Simulation summary

CoF₅Fe [P2₁/c, no. 14] by PBE+U -> volume of the conventional unit cell 382.8 Å³, number of atoms in the cell 28
PS₂YZr [Fddd, no. 70] by DFT-r2SCAN -> volume of the conventional unit cell 1963 Å³, number of formula units Z 16
GePd₂Si [Pmc2₁, no. 26] by PET-MAD-S 1.6 (machine-learned potential) -> volume of the conventional unit cell 124.0 Å³, number of formula units Z 2
TaSeS2 [P21/m] by vdW-DF3-opt2 -> volume of the conventional unit cell (16 atoms) 316.2 Å³